Simulation summary

Compound  Symmetry  Method  Result
Ga<sub>2</sub>Cu<sub>2</sub>MgY  P-3m1  DFT (r2SCAN)  interband ε2 (3 eV) 11; interband ε2 (5 eV) 9.4
HfTi4N6  Cmcm  DFT (r2SCAN)  interband ε2 (0.5 eV) 22; interband ε2 (0.75 eV) 18; interband ε2 (1 eV) 16; interband ε2 (1.25 eV) 14; interband ε2 (1.5 eV) 5.8; interband ε2 (2 eV) 2.3
Bi<sub>2</sub>Zn<sub>2</sub>Ba<sub>3</sub>Sb<sub>2</sub>  C2/m  r2SCAN+rVV10  interband ε2 (3 eV) 15; interband ε2 (5 eV) 6.8
Ga<sub>3</sub>Ag<sub>4</sub>MgLa<sub>2</sub>  P-4m2  DFT (r2SCAN)  interband ε2 (3 eV) 9.0; interband ε2 (5 eV) 6.5